Crystal; Symmetry; Functional; Result
omeiite (OsAs2); -; PET-MAD-S 1.6 (machine-learned potential); "unit-cell volume 103.4 Å³; number of atoms in the cell 6; volume per atom 17.23 Å³"
ordered Al0.25In0.75P; Cm; PET-OMat-S (machine-learned potential); "unit-cell volume (16 atoms) 398.3 Å³; volume per atom 24.89 Å³"
Cs2CdSe2 (cesium cadmium selenide); Ibam; rev-vdW-DF2; "unit-cell volume (Z = 4) 763.4 Å³; volume per atom 38.17 Å³"
ReRu3; P63/mmc; MS1; "unit-cell volume (Z = 2) 108.9 Å³; volume per atom 13.62 Å³"
ordered ScHf0.5Ti0.5Sn; P-4m2; DFT (r2SCAN); unit-cell volume (6 atoms) 134.9 Å³
palladium tetrachloride; I41md; hybrid DFT (HSE06); "unit-cell volume 477.2 Å³; number of atoms in the cell 20"
Hf3Ti2In intermetallic; Cmmm; PET-OMAD-S (machine-learned potential); unit-cell volume (12 atoms) 237.5 Å³
FrTlIBr; P2/m; hybrid DFT (HSE06); "unit-cell volume 395.8 Å³; number of atoms in the cell 8; volume per atom 49.48 Å³"
NaAlS2 (sodium aluminum sulfide); P-3m1; hybrid DFT (HSE06); "unit-cell volume 71.55 Å³; number of formula units Z 1; volume per atom 17.89 Å³"
PtPdSi; Amm2; DFT (r2SCAN); "unit-cell volume (Z = 6) 258.1 Å³; volume per atom 14.34 Å³"
LiMnO(SO4); P-1; r²SCAN+U; unit-cell volume (16 atoms) 172.5 Å³
Cu2MgSiS3Te; Cm; DFT (LDA); unit-cell volume (16 atoms) 317.8 Å³
LiK2BiCl6; R3; WC; unit-cell volume (hexagonal axes, 30 atoms) 831.4 Å³
RbAuCrO4 (rubidium gold chromium oxide); Cmcm; r²SCAN+rVV10; unit-cell volume (28 atoms) 500.9 Å³
Heusler Ni2ZnGe; -; PET-OMat-S (machine-learned potential); "unit-cell volume (Z = 4) 196.2 Å³; volume per atom 12.26 Å³"
Bi2Sb4SeTe8; Cm; rev-vdW-DF2; "unit-cell volume 987.6 Å³; number of atoms in the cell 30"
Ba2ZnAsBi; P21/m; DFT-PBEsol; "unit-cell volume (10 atoms) 346.9 Å³; volume per atom 34.69 Å³"
Sr3Sn4Se7 (strontium tin selenide); C2; r²SCAN+rVV10; unit-cell volume (28 atoms) 807.5 Å³
AgBiF4 (silver bismuth fluoride); I41/amd; CAM-B3LYP; unit-cell volume (24 atoms) 369.5 Å³
Cr3Ni intermetallic; Pm-3n; AM05; "unit-cell volume 87.28 Å³; number of atoms in the cell 8"
cubic BaOsO3; -; DFT-PBEsol; "unit-cell volume 63.30 Å³; number of atoms in the cell 5"
MoW2GeSi5; Cm; DFT-PBEsol; unit-cell volume (Z = 2) 245.3 Å³
TiFeGe; P63/mmc; PET-OMat-S (machine-learned potential); "unit-cell volume 82.39 Å³; number of formula units Z 2"
Cs2Na2ZrSe4 (cesium sodium zirconium selenide); C222; GAM; unit-cell volume (Z = 2) 720.4 Å³